We ran r²SCAN on MgZnGa3 (P21/m) and found that its mean net atomic charge of Mg from Bader analysis is 1.54 e, its mean net atomic charge of Zn from Bader analysis is -0.53 e and its mean net atomic charge of Ga from Bader analysis is -0.33 e.
When Cs3RbK4Br8 (R-3m) is calculated with r²SCAN+rVV10, the mean net atomic charge of Cs from Bader analysis is 0.82 e, the mean net atomic charge of Rb from Bader analysis is 0.84 e, the mean net atomic charge of K from Bader analysis is 0.84 e and the mean net atomic charge of Br from Bader analysis is -0.84 e.
We ran r²SCAN on Ti4AuGaN2 (P-6m2) and found that its mean net atomic charge of Ti from Bader analysis is 1.51 e, its mean net atomic charge of Au from Bader analysis is -1.19 e, its mean net atomic charge of Ga from Bader analysis is -1.00 e and its mean net atomic charge of N from Bader analysis is -1.91 e.
When ZrGeSeS₃ (Cmc2₁) is calculated with r²SCAN+rVV10, the mean net atomic charge of Zr from Bader analysis is 1.99 e, the mean net atomic charge of Ge from Bader analysis is 0.73 e, the mean net atomic charge of Se from Bader analysis is -0.86 e and the mean net atomic charge of S from Bader analysis is -0.62 e.
We ran r²SCAN on Li₂BiS₃ (P-1) and found that its mean net atomic charge of Li from Bader analysis is 0.89 e, its mean net atomic charge of Bi from Bader analysis is 1.30 e and its mean net atomic charge of S from Bader analysis is -1.03 e.
We ran r²SCAN on Ni₃Cu₃Al₂ (Pmmm) and found that its mean net atomic charge of Ni from Bader analysis is -0.80 e, its mean net atomic charge of Cu from Bader analysis is -0.45 e and its mean net atomic charge of Al from Bader analysis is 1.87 e.
We ran r²SCAN+rVV10 on As₂Te₂S (R-3m) and found that its mean net atomic charge of As from Bader analysis is 0.43 e, its mean net atomic charge of Te from Bader analysis is -0.10 e and its mean net atomic charge of S from Bader analysis is -0.67 e.
When Pd₆GaTe (P4/mmm) is calculated with r²SCAN, the mean net atomic charge of Pd from Bader analysis is -0.17 e, the mean net atomic charge of Ga from Bader analysis is 0.68 e and the mean net atomic charge of Te from Bader analysis is 0.36 e.
We ran r²SCAN on Ni₂IrGa (P4/mmm) and found that its mean net atomic charge of Ni from Bader analysis is 0.06 e, its mean net atomic charge of Ir from Bader analysis is -0.80 e and its mean net atomic charge of Ga from Bader analysis is 0.68 e.
When Hf₄RhIr₃ (I4/mmm) is calculated with r²SCAN, the mean net atomic charge of Hf from Bader analysis is 1.75 e, the mean net atomic charge of Rh from Bader analysis is -1.19 e and the mean net atomic charge of Ir from Bader analysis is -1.93 e.
When C14H12BBrF4O2 (P-1) is calculated with r²SCAN+rVV10, the mean net atomic charge of C from Bader analysis is 0.12 e, the mean net atomic charge of H from Bader analysis is 0.10 e, the mean net atomic charge of B from Bader analysis is 2.51 e, the mean net atomic charge of O from Bader analysis is -1.18 e, the mean net atomic charge of Br from Bader analysis is 0.41 e and the mean net atomic charge of F from Bader analysis is -0.87 e.
When Zr₆CoZn (I4/mmm) is calculated with r²SCAN, the mean net atomic charge of Zr from Bader analysis is 0.43 e, the mean net atomic charge of Co from Bader analysis is -1.37 e and the mean net atomic charge of Zn from Bader analysis is -1.20 e.
When Sr₂Mn₃O₈ (C2/m) is calculated with r²SCAN+U, the mean net atomic charge of Sr from Bader analysis is 1.64 e, the mean net atomic charge of Mn from Bader analysis is 1.99 e and the mean net atomic charge of O from Bader analysis is -1.16 e.
We ran r²SCAN on Co₂N (Cmmm) and found that its mean net atomic charge of Co from Bader analysis is 0.64 e and its mean net atomic charge of N from Bader analysis is -1.28 e.
When W₃Se₄S₂ (P-6m2) is calculated with r²SCAN+rVV10, the mean net atomic charge of W from Bader analysis is 1.26 e, the mean net atomic charge of Se from Bader analysis is -0.57 e and the mean net atomic charge of S from Bader analysis is -0.75 e.
We ran r²SCAN on CaIn₂F₆ (C2/c) and found that its mean net atomic charge of Ca from Bader analysis is 1.70 e, its mean net atomic charge of In from Bader analysis is 1.54 e and its mean net atomic charge of F from Bader analysis is -0.80 e.
When Y₂Ni₃Cu₄ (Fmmm) is calculated with r²SCAN, the mean net atomic charge of Y from Bader analysis is 1.62 e, the mean net atomic charge of Ni from Bader analysis is -0.48 e and the mean net atomic charge of Cu from Bader analysis is -0.45 e.
When SrLa₂As₂ (P4/mbm) is calculated with r²SCAN+rVV10, the mean net atomic charge of Sr from Bader analysis is 0.90 e, the mean net atomic charge of La from Bader analysis is 1.33 e and the mean net atomic charge of As from Bader analysis is -1.78 e.
When NbRuRhGe (I-4m2) is calculated with r²SCAN, the mean net atomic charge of Nb from Bader analysis is 1.35 e, the mean net atomic charge of Ru from Bader analysis is -0.59 e, the mean net atomic charge of Rh from Bader analysis is -0.68 e and the mean net atomic charge of Ge from Bader analysis is -0.07 e.
When TlTbS₂ (R-3m) is calculated with r²SCAN+rVV10, the mean net atomic charge of Tl from Bader analysis is 0.62 e, the mean net atomic charge of Tb from Bader analysis is 1.94 e and the mean net atomic charge of S from Bader analysis is -1.28 e.
We ran r²SCAN on MgZn₆Ga₆ (P6/mmm) and found that its mean net atomic charge of Mg from Bader analysis is 1.53 e, its mean net atomic charge of Zn from Bader analysis is -0.03 e and its mean net atomic charge of Ga from Bader analysis is -0.23 e.